Crystal & Space group & Functional & Remark & Result \\
\hline
Cl4 K1 Mn1 Rb1 & P2₁/m & HSE06 & - & magnitude of the largest Mn magnetic moment within atomic spheres 4.31 μB \\
C2 Cr1 K1 O6 & R-3 & HSE06 & - & magnitude of the largest Cr magnetic moment within atomic spheres 2.48 μB \\
Co1 Cu1 Se4 & P2₁/c & HSE06 & - & magnitude of the largest Co magnetic moment within atomic spheres 1.02 μB; magnitude of the largest Cu magnetic moment within atomic spheres 0.12 μB; magnitude of the largest Se magnetic moment within atomic spheres 0.12 μB \\
K5 O5 U1 & C2/m & HSE06 & - & magnitude of the largest U magnetic moment within atomic spheres 0.88 μB \\
Cr1 Lu2 Mg1 O6 & P-1 & HSE06 & - & magnitude of the largest Cr magnetic moment within atomic spheres 1.68 μB \\
Ag1 Cl4 Co1 Cs1 & P2₁/m & HSE06 & - & magnitude of the largest Co magnetic moment within atomic spheres 2.57 μB \\
F4 Fe3 O2 & Pm & HSE06 & - & magnitude of the largest Fe magnetic moment within atomic spheres 3.95 μB; magnitude of the largest O magnetic moment within atomic spheres 0.27 μB \\
Ce1 Cr1 O6 Pb2 & P2₁/c & HSE06 & - & magnitude of the largest Cr magnetic moment within atomic spheres 1.70 μB \\
Sr2NiTaO6 & I4/m & HSE06 & - & magnitude of the largest Ni magnetic moment within atomic spheres 0.90 μB \\
Rb2BaCr3F12 & R-3m & HSE06 & - & magnitude of the largest Cr magnetic moment within atomic spheres 2.67 μB \\
Magnéli phase V5O9 & P-1 & HSE06 & - & magnitude of the largest V magnetic moment within atomic spheres 1.46 μB \\
Co2 O6 Sr3 & C2 & HSE06 & - & magnitude of the largest Co magnetic moment within atomic spheres 2.63 μB; magnitude of the largest O magnetic moment within atomic spheres 0.20 μB \\
N1 Sc4 Te3 & Cmmm & HSE06 & - & magnitude of the largest Sc magnetic moment within atomic spheres 0.10 μB \\
Co1 O6 Pu1 Sr1 & P-31c & HSE06 & - & magnitude of the largest Pu magnetic moment within atomic spheres 1.35 μB; magnitude of the largest O magnetic moment within atomic spheres 0.10 μB \\
Ni1 O12 Ru3 Sr4 & Im-3m & HSE06 & - & magnitude of the largest Ni magnetic moment within atomic spheres 1.75 μB; magnitude of the largest Ru magnetic moment within atomic spheres 1.51 μB; magnitude of the largest O magnetic moment within atomic spheres 0.24 μB \\
B5 Ce1 O10 Zn1 & P2₁/c & HSE06 & - & magnitude of the largest Ce magnetic moment within atomic spheres 0.94 μB \\
Nb10 O19 Si1 Sr1 & P6₃ & HSE06 & - & magnitude of the largest Nb magnetic moment within atomic spheres 0.27 μB \\
NiAu2F8 & P21/c & HSE06 & - & magnitude of the largest Ni magnetic moment within atomic spheres 1.76 μB \\
CoO2 & C2/m & HSE06 & - & magnitude of the largest Co magnetic moment within atomic spheres 0.90 μB; magnitude of the largest O magnetic moment within atomic spheres 0.10 μB \\
Ca2TaVO6 & P-1 & HSE06 & - & magnitude of the largest V magnetic moment within atomic spheres 1.52 μB \\
TlNiIrCl6 & P312 & HSE06 & - & magnitude of the largest Ni magnetic moment within atomic spheres 1.69 μB \\
Cu2 F4 Tl1 & C2/c & HSE06 & - & magnitude of the largest Cu magnetic moment within atomic spheres 0.62 μB \\
Hg2In3TiCl6 & C2/m & HSE06 & - & magnitude of the largest Ti magnetic moment within atomic spheres 0.84 μB \\
Ruddlesden-Popper Sr₂CoO₄ & - & HSE06 & - & magnitude of the largest Co magnetic moment within atomic spheres 2.61 μB; magnitude of the largest O magnetic moment within atomic spheres 0.10 μB \\
Fe1 O7 P2 & P-1 & HSE06 & - & magnitude of the largest Fe magnetic moment within atomic spheres 4.07 μB; magnitude of the largest O magnetic moment within atomic spheres 0.56 μB \\
S3 Tb1 Yb1 & Cmcm & HSE06 & 4f moments left out & magnitude of the largest Yb magnetic moment within atomic spheres 0.97 μB \\
Cs1 Mn1 O2 & C2/c & HSE06 & - & magnitude of the largest Mn magnetic moment within atomic spheres 3.18 μB \\
Ba3 Mo2 O8 & C2 & HSE06 & - & magnitude of the largest Mo magnetic moment within atomic spheres 0.41 μB \\
Cr1 F6 Li1 Tl2 & Fm-3m & HSE06 & - & magnitude of the largest Cr magnetic moment within atomic spheres 2.45 μB \\
CsIn2TiBr6 & Cm & HSE06 & - & magnitude of the largest Ti magnetic moment within atomic spheres 0.85 μB \\
Ag2 Cl8 Rb1 Te1 & P-1 & HSE06 & - & magnitude of the largest Ag magnetic moment within atomic spheres 0.17 μB; magnitude of the largest Cl magnetic moment within atomic spheres 0.14 μB \\
gamma-NiB₄O₇ & - & HSE06 & - & magnitude of the largest Ni magnetic moment within atomic spheres 1.73 μB \\